DFT results

[r2SCAN+U] PaNbVO6 (space group P-31c): mean Bader charge on protactinium atoms = 2.89 e, mean Bader charge on niobium atoms = 2.90 e, mean Bader charge on vanadium atoms = 1.65 e, mean Bader charge on oxygen atoms = -1.24 e